FeCu2Al3 [Cmmm, #65] by r²SCAN -> unit-cell volume (24 atoms) 302.4 Å³, volume per atom 12.60 Å³
ZrMn6Sn6 [P6/mmm] by PBEsol -> unit-cell volume 216.5 Å³, number of formula units Z 1, volume per atom 16.65 Å³
TaSe4 [P4/mcc, #124] by PBEsol -> volume of the unit cell 220.1 Å³, number of atoms in the cell 10
AgAuSe [C2/m, #12] by r²SCAN -> conventional cell volume 276.5 Å³, number of formula units Z 4
TiNi3Zn2 [P-3m1, #164] by PBEsol -> unit cell volume (12 atoms) 143.1 Å³, volume per atom 11.92 Å³
SnO2 (stannic oxide) [P4_2/nmc, #137] by vdW-DF-cx -> conventional cell volume 70.54 Å³, number of formula units Z 2, volume per atom 11.76 Å³
HfNb3Ta4Ge4 [Amm2, #38] by PBEsol -> volume of the conventional unit cell (24 atoms) 412.3 Å³
Na2SrMnV2O8 [P21/c] by r2SCAN+U -> conventional cell volume 734.7 Å³, number of atoms in the cell 56, volume per atom 13.12 Å³